Formula; Space group; System; Functional; Remark; Result
A15 IrV3; Pm-3n, No. 223; Zr_V, substitution level 1/24; LDA; doubtful: it includes the strain energy of another functional's geometry; substitution energy 0.73 eV
C20H16N4O16Pr2; P-1, No. 2; -; r²SCAN+rVV10; -; E(VB) − E(VB−1) 0.00 eV
ordered GeS0.25Se0.5Te0.25; Pm, No. 6; nanosheet, 1L; r²SCAN+rVV10; -; cleaving energy 0.45 J/m^2
Sn2Pd2La; P21/m, No. 11; -; r2SCAN; -; "orbital-resolved DOS at E_F for La 5d (eV⁻¹ per La atom) 0.83; orbital-resolved DOS at E_F for La 4f (eV⁻¹ per La atom) 0.10; orbital-resolved DOS at E_F for Pd 4d (eV⁻¹ per Pd atom) 0.26; orbital-resolved DOS at E_F for Sn 5s (eV⁻¹ per Sn atom) 0.055; orbital-resolved DOS at E_F for Sn 5p (eV⁻¹ per Sn atom) 0.46"
BiCo6Sc12; Im-3, No. 204; -; r2SCAN; -; magnetic moment 0.00 μB per atom
HfTi2Ni; P4/mmm; -; r2SCAN; -; "number of 5d electrons per hafnium atom in filled states 3.3; centroid of the occupied Hf 5d PDOS (E_F = 0) -1.50 eV; number of 3d electrons per titanium atom in filled states 2.9; centroid of the occupied Ti 3d PDOS (E_F = 0) -1.63 eV; number of 3d electrons per nickel atom in filled states 8.8; centroid of the occupied Ni 3d PDOS (E_F = 0) -2.45 eV"
Ti5AlB8; P63/mmc; (0001) surface; r2SCAN; -; surface energy per unit area 2.19 J/m^2
LaAlSi; I41md; -; r2SCAN; -; ρλ along the worst axis 128 ×10⁻¹⁶ Ω m²
AlHf2C; R-3m, No. 166; -; r²SCAN+SOC; -; atomic volume 16.5 Å³/atom
Pd7MnCa2P3; I-4m2, No. 119; -; r2SCAN; -; "modulus of the manganese nuclear quadrupole coupling e²Qq/h 3.37 MHz; highest NQR transition frequency for Mn 1.01 MHz"
Rh3TiB; Pm-3m, No. 221; -; PBEsol; -; "longitudinal sound speed in the polycrystalline material 6.416 km s⁻¹; v_t (polycrystal) 3.391 km s⁻¹; elastic-constant Debye temperature T_D 479.5 K"
Mg2Si; Fm-3m; interstitial H, in the growth that favours it most; r²SCAN with HSE06 band edges; further charges may be stable; ΔH_f (E_F = E_VBM + E_g/2) 1.44 eV
HfGe7Si4Se24(102) slab; P1, No. 1; -; r²SCAN+rVV10; -; surface energy per unit area 0.52 J/m^2
GaInRh2Ba; P4/nmm, No. 129; -; r2SCAN; -; "unscreened plasma energy of the conduction electrons 3.07 eV; smallest principal value of unscreened ħω_p 2.20 eV; lowest plasmon frequency 11.12 eV; plasmonic FOM (−Re ε/Im ε) at 633 nm 0.28; percentage of solar radiation absorbed by an opaque slab 40 %; T_vis of a 10 nm film 28 %"
WO2Cl2; Pmc21; -; r²SCAN+rVV10 shifted to the HSE06 gap; -; "direct-transition absorption onset at α = 1 × 10⁴ cm⁻¹ 3.52 eV; calculated onset–gap separation (E_onset − E_gap) 0.31 eV; direct-transition absorption onset at α = 10 × 10⁴ cm⁻¹ 3.58 eV; α_direct at λ = 589 nm 0.00 per μm; ideal PCE at 0.5 μm absorber thickness (direct transitions only) 1.4 %"
RuSi4P4; P1, No. 1; -; r²SCAN shifted to the HSE06 gap; -; "calculated onset–gap separation (E_onset − E_gap) 0.31 eV; direct-transition absorption onset at α = 10 × 10⁴ cm⁻¹ 2.84 eV; α_direct at λ = 589 nm 0.00 per μm; ideal PCE at 0.5 μm absorber thickness (direct transitions only) 10.4 %"